CHGNet 0.3.0 (machine-learned potential) gives Sr2MnWO6 (P2_1/c) (remark: not the ground state) a unit cell volume (20 atoms) of 270.4 Å³ and a volume per atom of 13.52 Å³. PBEsol gives Sr4AuInN2 (Amm2) a unit cell volume of 386.2 Å³ and a number of atoms in the cell of 16.